{"compound": "Br2I2PdTl2", "space_group": "Pmm2", "method": "r2SCAN+SOC", "r2SCAN gap with the coupling [eV]": 0.57}